DFT results

Ti3SnN2 [P63/mmc] was studied in r2SCAN, where its net spin moment equals 0.00 Bohr magnetons per atom.

Within r²SCAN+rVV10, potassium calcium bismuth chloride (KCa<sub>2</sub>BiCl<sub>8</sub>) [P2/m, #10] is found to have a centre of gravity of the occupied Cl 3p states with respect to the top of the valence band of -1.32 eV.

Within r2SCAN, manganese lead arsenide (Mn<sub>4</sub>PbAs<sub>2</sub>) [P6<sub>3</sub>/mmc, #194] is found to have a magnetisation μ_0M computed with the r²SCAN functional of 0.00 T.

Within r2SCAN, gallium chromium sulfide (GaCrS<sub>3</sub>) [C2/c, #15] is found to have an RMS atomic displacement (Ga, a axis, 298 K) of 0.088 angstrom, an rms vibrational amplitude of Ga in the b direction at 298 K of 0.083 angstrom, a root-mean-square displacement of gallium along the c axis at 298 K of 0.082 angstrom, an RMS atomic displacement (Cr, a axis, 298 K) of 0.076 angstrom, an rms vibrational amplitude of Cr in the b direction at 298 K of 0.072 angstrom and a root-mean-square displacement of chromium along the c axis at 298 K of 0.071 angstrom.

Within r2SCAN, calcium yttrium nickel silicide (CaYNi<sub>2</sub>Si<sub>4</sub>) [Amm2, #38] is found to have a bulk elastic modulus of 115 GPa.

Within r2SCAN, rubidium mercury fluoride (Rb<sub>5</sub>Hg<sub>2</sub>F<sub>12</sub>) [C2/m, #12] is found to have a N(E<sub>F</sub>) of 0.20 per eV per atom.

Within HSE06 + spin-orbit coupling, BaAuSe3 [P21/m] is found to have a Seebeck coefficient along the maximum-conductivity direction at zero doping and T = 300 K of -3 μV/K, a Seebeck coefficient along the maximum-conductivity direction at zero doping and T = 600 K of -1 μV/K, a Seebeck coefficient along the maximum-conductivity direction at zero doping and T = 900 K of -1 μV/K, a S (undoped, second-best conducting axis, 300 K) of 9 μV/K, a S (undoped, second-best conducting axis, 600 K) of 17 μV/K and a S (undoped, second-best conducting axis, 900 K) of 16 μV/K.

Within r²SCAN+U, sodium barium uranium oxide (Na<sub>2</sub>BaU<sub>2</sub>O<sub>7</sub>) [I4/mmm, #139] is found to have a m<sub>e</sub>* (DOS) of 16 mₑ, a N<sub>C</sub> (300 K) of 1.6e+21 per cm³, a gap to the next-higher conduction band in the same spin channel of 0.00 eV, a m<sub>h</sub>* (DOS) of 37 mₑ, a 300 K effective density of valence-band states N<sub>V</sub> of 5.6e+21 per cm³ and an energy separation to the next valence band of the same spin of 0.00 eV.

Within r2SCAN, the La-Mg-Fe compound La<sub>6</sub>MgFe<sub>2</sub> [Immm, #71] is found to have a mean La Bader volume of 32.0 Å3, a mean Mg Bader volume of 34.3 Å3 and a mean Fe Bader volume of 25.3 Å3.

Within r²SCAN+U, NiIn(BO<sub>3</sub>)<sub>2</sub> [P-1, #2] is found to have a bulk elastic modulus of 163 GPa.

Sc2MoSi5 [I4mm] was studied in PBEsol, where its near-Fermi-level density of states (DOS, window half-width ≈ 0.2 eV) equals 0.526 states/eV per atom.

Sn<sub>5</sub>Te<sub>4</sub>S [I4/mmm, #139] was studied in r²SCAN+rVV10, where its ε<sub>1</sub> at 633 nm equals -13 and its imaginary part of the dielectric constant at a wavelength of 633 nm equals 50.

Within r²SCAN with HSE06 band edges, GdB2 on SiGe(001) (remark: this method failed its lab check; 4f levels left out) is found to have a barrier height Φ<sub>Bn</sub> of 0.51 eV and a barrier height Φ<sub>Bp</sub> of 0.53 eV.

Within r2SCAN, calcium tin oxide (Ca<sub>7</sub>Sn<sub>3</sub>O<sub>2</sub>) [Cmmm, #65] is found to have an electronic density of states N(E<sub>F</sub>) with SO coupling of 0.34 per eV per atom.

Within PET-OMat-S (machine-learned potential), LuAgSeTe [R-3m, #166] is found to have a softest optical mode frequency at q = 0 (negative if unstable) of 42.62 1/cm.

Within r2SCAN, strontium scandium tin oxide (Sr<sub>3</sub>ScSn<sub>2</sub>O<sub>9</sub>) [P-3m1, #164] is found to have a Bader partial charge averaged over Sr sites of 1.65 e, a Bader partial charge averaged over Sc sites of 2.10 e, a Bader partial charge averaged over Sn sites of 2.60 e and a Bader partial charge averaged over O sites of -1.36 e.

Within LDA, BiTe<sub>2</sub>Cl<sub>4</sub> [P-1, #2] (remark: doubtful: it relaxed to a cell whose proportions differ from the given one's by over 8%) is found to have a theoretical band gap E<sub>g</sub> of 0.72 eV.

Within r²SCAN+rVV10, a-(Ta₂O₅)₀.₅₆₁(SiO₂)₀.₃₇₄(Al₂O₃)₀.₀₆₅ (remark: a learned potential made the glass; this method failed its lab check; its conductivities tend to be low) is found to have a k<sub>AF</sub> (T = 100 K) of 0.324 W/m-K, a k<sub>AF</sub> (T = 150 K) of 0.431 W/m-K, a k<sub>AF</sub> (T = 200 K) of 0.507 W/m-K, a k<sub>AF</sub> (T = 250 K) of 0.564 W/m-K, a k<sub>AF</sub> (T = 400 K) of 0.668 W/m-K and a k<sub>AF</sub> (T = 500 K) of 0.706 W/m-K.

Within rVV10, C6H14N2 [P21/c] is found to have an average electron effective mass of 1.13 mₑ.

Within r²SCAN+rVV10, SrCdSbBr [R-3m, #166] is found to have an energy above the convex hull of 25 meV atom⁻¹, a cohesive energy of 3.17 eV atom⁻¹, a ρ<sub>calc</sub> of 5.25 g/cc and a formation energy per atom including spin-orbit coupling of -1.280 eV atom⁻¹.

Within r²SCAN+U, rubidium copper palladium fluoride (RbCuPdF<sub>5</sub>) [Imma, #74] is found to have a maximum magnetic moment on an individual atom of 0.81 μB, a magnetic polarization J of 0.00 T and a ferromagnetic stabilization energy relative to the lowest competing magnetic order of -19 meV per magnetic atom.

Within r2SCAN, the Sr-Ag-Au-Zn compound Sr<sub>2</sub>Ag<sub>3</sub>AuZn<sub>4</sub> [P-4m2, #115] is found to have a mean atomic volume of 21.6 A^3/atom.

Within r²SCAN+rVV10, CdZn<sub>4</sub>Te<sub>4</sub>S [Imm2, #44] is found to have a G of 24 GPa and a Young modulus of 62 GPa.

Ag (110) (Fm-3m) grown on CsBr (110) (Pm-3m) was studied in r²SCAN+rVV10, where its shortest distance across the interface equals 2.94 angstrom and its interfacial dipole energy equals 1.35 eV.

strontium nickel fluoride (SrNiF<sub>5</sub>) [C2/c, #15] was studied in r²SCAN+U, where its maximum spin moment within an atomic sphere equals 0.90 μB, its splitting between spin-up and spin-down bands averaged over the top 1 eV of filled states equals 0.011 eV, its splitting between spin-up and spin-down bands averaged over the bottom 1 eV of empty states equals 0.001 eV and its total energy of the lowest non-AM ordering minus that of the lowest AM ordering equals 0.0 meV per magnetic atom.

the Ba-Zn-Sn compound Ba<sub>2</sub>ZnSn [P2<sub>1</sub>/m, #11] was studied in r2SCAN, where its shortest Zn–Sn bond length equals 2.95 angstrom and its shortest Ba–Zn bond length equals 3.50 angstrom.

NiP2O6 [C2/c] was studied in r²SCAN+U, where its highest lattice vibrational frequency equals 1383 1/cm, its frequency of the uppermost LO branch as q → 0 equals 1375 1/cm, its average phonon wavenumber equals 528 1/cm, its Debye temperature θ<sub>D</sub> from the average phonon frequency equals 1013 K, its max. phononic bandgap width equals 130 1/cm and its zero-point energy equals 98.2 meV atom⁻¹.

a film of HfGa<sub>3</sub> on β-Ga<sub>2</sub>O<sub>3</sub> (001) was studied in r2SCAN, where its interface energy per unit area equals 0.02 J/m^2.

Within HSE06, K<sub>3</sub>V<sub>5</sub>O<sub>14</sub> (potassium pentavanadate) [P31m, #157] is found to have a theoretical smallest direct gap of 3.61 eV and a theoretical E<sub>g</sub>^SOC of 3.52 eV.

Within r²SCAN+U, yttrium neptunium oxide (Y<sub>2</sub>NpO<sub>6</sub>) [Immm, #71] is found to have a ΔH<sub>f</sub> of -3.54 eV atom⁻¹.

Within MACE-MPA-0 (machine-learned potential), Ta<sub>2</sub>CrGe<sub>3</sub>C<sub>6</sub> [P3m1, #156] is found to have a G<sub>VRH</sub> of 64.86 GPa, a Hill Young's modulus E<sub>H</sub> of 171.4 GPa, a C<sub>11</sub> of 263.2 GPa, a C<sub>12</sub> of 95.28 GPa, a C<sub>13</sub> of 115.3 GPa and a C<sub>33</sub> of 261.1 GPa.

Within r2SCAN, gold bismuth arsenide (Au<sub>2</sub>BiAs) [R-3m, #166] is found to have an abs. cross section per particle volume (small sphere in water, 400–700 nm) of 8.4 μm²/μm³ and an abs. cross section per particle volume (small sphere in water, 700–1350 nm) of 1.9 μm²/μm³.